According to DFT-r2SCAN, 2H-barium cobaltite in P6$_3$/mmc (remark: the magnetic order is undecided) has a magnetic energy difference ΔE = E$_{other}$ − E$_{FM}$ (lowest-energy other order) of 3 meV per magnetic atom.
According to DFT-r2SCAN, Zr$_3$FeAl$_3$Si$_2$ in P-62m has a largest atomic magnetic moment of 1.36 Bohr magnetons, a magnetic polarization J of 0.00 T, a Fermi-level spin polarization magnitude of 0.0 % and a magnetic energy difference ΔE = E$_{other}$ − E$_{FM}$ (lowest-energy other order) of -22 meV per magnetic atom.
According to DFT-r2SCAN, AlB2-type tantalum diboride in P6/mmm has an electronic density of states near the Fermi level (within about 0.2 eV) of 0.333 states/eV per atom, a Fermi-surface average of v$_F$ of 8.983 10⁵ m/s, a Drude plasma energy ħω_p averaged over directions of 9.348 eV, an in-plane Drude plasma frequency of 9.262 eV, a ħω_p,c of 9.518 eV and a ⟨ρλ⟩ (orientational average) of 5.743 10⁻¹⁶ Ω m².
According to DFT-r2SCAN, Ti$_3$Ru$_4$Sb in Im-3m has an average volume per atom of 14.8 Å³/atom.
At the DFT-PBE level, Ba$_2$CaAs$_2$ in Ibam shows a crystallographic density D$_x$ of 4.27 g/cm3 and a cohesive energy of 3.45 eV per atom.
At the r²SCAN+rVV10 level, K$_2$MoCl$_4$ in P4/mmm shows a crystallographic density D$_x$ of 2.66 g/cm3, an energy relative to competing phases of 53 meV/atom and a cohesive energy of 3.66 eV per atom.
According to G₀W₀@r²SCAN (with r²SCAN's spin-orbit coupling added), Li$_3$TeI in P2$_1$/m has a minimum vertical band gap from one-shot GW with spin-orbit coupling of 4.52 eV and a calculated difference between the direct and fundamental band gaps (G0W0+SOC) of 0.01 eV.
According to DFT-r2SCAN, Mg$_2$AlTaO$_6$ in R3 (remark: without LO-TO splitting) has a highest-frequency Γ mode without LO–TO splitting of 780 cm⁻¹.
According to DFT-r2SCAN, RbLa$_3$Te$_4$ in R-3m has a net spin moment of 0.00 μB/atom.
At the r²SCAN+rVV10 level, MnVOF$_3$ in Amm2 shows a largest atomic magnetic moment of 4.06 Bohr magnetons, a magnetic polarization J of 0.49 T and a magnetic energy difference ΔE = E$_{other}$ − E$_{FM}$ (lowest-energy other order) of 35.5 meV per magnetic atom.
According to r²SCAN+U, Bi$_3$Mn$_2$Sb$_3$O$_{14}$ in R-3m has an average volume per atom of 13.0 Å³/atom.
At the vdW-DF-cx level, AuAlO2 in I-4m2 shows a heat of formation of -1.80 eV per atom.